* LiCu2Se2 (space group P-421m): r2SCAN unit cell volume (Z = 2) 178.2 Å³
* LaCr7O12 (space group Im-3): MACE-MPA-0 (machine-learned potential) cell volume V 423.6 Å³, number of atoms in the cell 40